r²SCAN+rVV10 run on melt-quenched amorphous Al₀.₇₅Si₀.₂₅O₁.₆₃ (remark: a learned potential made the glass) finished: Cahill-Watson-Pohl minimum thermal conductivity at T = 300 K = 1.4 W/m·K, Cahill–Pohl κ_min in the high-temperature limit = 1.8 W/m·K, longitudinal sound velocity vl = 7.59 km/s, shear sound velocity = 4.30 km/s
DFT (r2SCAN) run on tantalum vanadium silicide (Ta₄V₂Si₅) [Ibam, no. 72] finished: reflectance at a wavelength of 450 nm = 49 %, reflectance at a wavelength of 550 nm = 48 %, reflectance at a wavelength of 633 nm = 51 %, reflectance at a wavelength of 650 nm = 52 %
DFT (r2SCAN) run on CsLiMnS2 [I-4m2] finished: electric field gradient Vzz at Cs = -3.90 ×10²¹ V/m², cesium electric field gradient (EFG) asymmetry parameter = 0.00, abs(CQ) for Cs = 0.324 MHz, highest nuclear quadrupole resonance frequency of cesium = 0.069 MHz, electric field gradient Vzz at Li = 0.019 ×10²¹ V/m², lithium electric field gradient (EFG) asymmetry parameter = 0.01
hybrid DFT (HSE06) run on melt-quenched amorphous aluminum-nitrogen (50 at.% Al and 50 at.% N), Au substituting for Al (remark: this method failed its lab check in oxides; a learned potential made the glass) finished: CTL standard deviation across sites, (+1/0), relative to E_VBM = 0.16 eV, CTL standard deviation across sites, (0/-1), relative to E_VBM = 0.30 eV, CTL standard deviation across sites, (-1/-2), relative to E_VBM = 0.38 eV, CTL standard deviation across sites, (0/-2), relative to E_VBM = 0.31 eV
DFT (r2SCAN) run on intermetallic Fe₅Co₄ [I4/mmm, no. 139] finished: G = 110 GPa, E-modulus = 279 GPa
PET-OMat-S+D3(BJ) (machine-learned potential) run on titanium vanadium bromide (TiVBr₆) [P-31m, no. 162] finished: bulk modulus B0 = 15 GPa
DFT (r2SCAN) run on intermetallic Ru₂ZrAl [Fm-3m, no. 225] finished: 4d orbital population per Ru atom (occupied states) = 7.5, ruthenium 4d band centre (filled states only, Fermi level at zero) = -1.98 eV, 4d orbital population per Zr atom (occupied states) = 2.9, zirconium 4d band centre (filled states only, Fermi level at zero) = -2.50 eV, 3p orbital population per Al atom (occupied states) = 2.1, aluminum 3p band centre (filled states only, Fermi level at zero) = -2.99 eV
r²SCAN+U run on tungsten molybdenum oxide (W₄MoO₁₂) [P1, no. 1] finished: avg. Bader charge (W) = 2.93 e, avg. Bader charge (Mo) = 2.29 e, avg. Bader charge (O) = -1.17 e
r²SCAN+rVV10 run on XeF₄ (11-1)/BaSnO₃ (100) junction, lattice match 2 finished: work of separation per unit area = 0.838 J/m2, minimum interfacial distance = 1.98 Å, interface dipole (ID) = 0.580 eV
r²SCAN shifted to the HSE06 gap run on Bi₂Cu₂ZrO₄S₂ [I4/mmm, no. 139] finished: long-wavelength limit of the optical refractive index n∞ = 2.95, electronic contribution to the dielectric constant = 8.70, 589 nm refractive index = 3.34, birefringence Δn at long wavelengths = 0.025, Δn(589 nm) = 0.017, threshold energy for direct absorption of 1 per micrometer = 1.69 eV
SG4 run on TaNb3B4 [Pm-3m], -0.8% uniaxial strain along [110] finished: electronic density of states near the Fermi level (within about 0.2 eV) = 0.213 states/eV per atom, elastic strain energy = 0.932 meV per atom, stress along the uniaxial loading direction (positive for tension) = -2.991 GPa
DFT (r2SCAN) run on CsIrHF₆ [P1, no. 1] finished: E_hull = 39 meV per atom, cohesive energy = 3.73 eV atom⁻¹, volumetric mass density = 4.89 g/cm^3, formation energy with SOC = -2.043 eV atom⁻¹
DFT (r2SCAN) run on 3C-SiC (001) with a NbPd₃ overlayer finished: specific interface energy γi = 1.32 J/m2
DFT (r2SCAN) run on La3MnGaS7 [P63], (10-10) surface, ending in half a plane of Mn over S finished: surface formation energy = 0.76 J/m2
r²SCAN+rVV10 run on Cd₂As₃At [C2/c, no. 15] finished: electric field gradient Vzz at Cd = -13.3 ×10²¹ V/m², cadmium electric field gradient (EFG) asymmetry parameter = 0.70, electric field gradient Vzz at At = -46.6 ×10²¹ V/m², astatine electric field gradient (EFG) asymmetry parameter = 0.17
DFT (r2SCAN) run on Ca3PbTi4O12 [Pm] finished: E_hull = 19 meV per atom, cohesive energy = 6.30 eV atom⁻¹, volumetric mass density = 5.13 g/cm^3, formation energy with SOC = -3.186 eV atom⁻¹
r²SCAN+rVV10 run on C₁₀H₁₂O₃N₂ [P1, no. 1] finished: C24 = 0.2 GPa, C25 = 1.3 GPa, C26 = 5.7 GPa, C34 = -2.4 GPa, C35 = 2.8 GPa, C36 = 0.2 GPa
DFT (r2SCAN) run on scandium platinum gold silicide (Sc₂Pt₃AuSi₄) [P-4m2, no. 115] finished: Fermi-level DOS including spin-orbit effects = 0.37 per eV per atom
r²SCAN+U run on NiFe2(PO4)3 [R-3c], at 300 K finished: phonon frequency below which 50% of the heat is carried = 65 cm⁻¹, phonon frequency below which 90% of the heat is carried = 175 cm⁻¹
r²SCAN and r²SCAN+rVV10 run on copper gallium tin selenide (CuGaSnSe₄) [I-4, no. 82] finished: electronic contribution to the dielectric constant = 9.17, lattice contribution to the static dielectric constant = 2.55, n = 3.03, n_max − n_min = 0.045, reflectivity below the band gap = 0.254, electronic polarisability = 30.0 Å³ per formula unit
DFT (r2SCAN) run on tantalum manganese boride (TaMnB₃) [Cmcm, no. 63] finished: electric field gradient Vzz at Ta = 8.86 ×10²¹ V/m², tantalum electric field gradient (EFG) asymmetry parameter = 0.65, abs(CQ) for Ta = 679 MHz, highest nuclear quadrupole resonance frequency of tantalum = 139 MHz, electric field gradient Vzz at Mn = -3.14 ×10²¹ V/m², manganese electric field gradient (EFG) asymmetry parameter = 0.40
DFT (r2SCAN) run on intermetallic Zr₄IrZn₃ [Pmmm, no. 47] finished: bulk modulus B0 = 130 GPa
r²SCAN+U+rVV10 run on copper aluminum bromide (CuAl₂Br₈) [C2/m, no. 12] finished: ΔEf = -1.02 eV atom⁻¹
DFT (r2SCAN) run on zirconium gold nitride (Zr₃AuN) [Pm-3m, no. 221] finished: bulk modulus B0 = 170 GPa